DFT results

Task: estimate the r²SCAN result for Zr3GeO8 (I-42m).
Answer: S11 + S12 at 0 K 2.01 1/TPa, 0 K compliance matrix element S13 -0.70 1/TPa and 0 K compliance matrix element S33 3.52 1/TPa

Task: estimate the r²SCAN result for a dilute Mo solute in LaIrSi (P213) (remark: it replaces Si).
Answer: solution enthalpy at the solid solubility limit 1.77 eV and solute relaxation volume 8.0 Å³ per solute atom

Task: estimate the r²SCAN result for LiHo3Ge2O8F2 (C2/c).
Answer: O 2p electron count per atom (filled states) 5.0, centre of gravity of the occupied O 2p states with respect to the top of the valence band -1.80 eV, F 2p electron count per atom (filled states) 5.6 and centre of gravity of the occupied F 2p states with respect to the top of the valence band -3.21 eV

Q: What does r²SCAN give for ReSbO6 (P21/m)?
A: The splitting of the top two valence bands is 0.02 eV.